With r2SCAN meta-GGA, we obtain for MgTaCo2 [P4/mmm] an Im ε_inter at ħω = 0.5 eV of 9.2, an Im ε_inter at ħω = 0.75 eV of 24, an Im ε_inter at ħω = 1 eV of 25, an Im ε_inter at ħω = 1.25 eV of 20, an Im ε_inter at ħω = 1.5 eV of 16 and an Im ε_inter at ħω = 2 eV of 22.

With r2SCAN meta-GGA, we obtain for tetragonal V₅W₂Al [I4/mmm, no. 139] an Im ε_inter at ħω = 0.5 eV of 64, an Im ε_inter at ħω = 0.75 eV of 58, an Im ε_inter at ħω = 1 eV of 62, an Im ε_inter at ħω = 1.25 eV of 43, an Im ε_inter at ħω = 1.5 eV of 33 and an Im ε_inter at ħω = 2 eV of 21.

With r2SCAN meta-GGA, we obtain for orthorhombic PdRuO₄ [Cmmm, no. 65] an Im ε_inter at ħω = 3 eV of 9.0 and an Im ε_inter at ħω = 5 eV of 7.0.

Calculations on orthorhombic MoAlB₄ [Immm, no. 71] with r2SCAN meta-GGA yield an Im ε_inter at ħω = 0.5 eV of 35, an Im ε_inter at ħω = 0.75 eV of 21, an Im ε_inter at ħω = 1 eV of 17, an Im ε_inter at ħω = 1.25 eV of 14, an Im ε_inter at ħω = 1.5 eV of 11 and an Im ε_inter at ħω = 2 eV of 9.6.